DFT results

At the r²SCAN+rVV10 level, the Mössbauer signal from 121Sb nuclei in BaAuSb2 (Cmcm) shows a site-averaged isomer shift δIS (rel. to InSb) of -1.08 mm/s.

At the r2SCAN level, the Mössbauer signal from 121Sb nuclei in DyCuSb2 (P4/nmm) shows a site-averaged isomer shift δIS (rel. to InSb) of 0.20 mm/s.

At the r2SCAN level, the 121Sb Mössbauer spectrum of V2CuSb3 (P-4m2) shows a site-averaged isomer shift δIS (rel. to InSb) of 0.59 mm/s.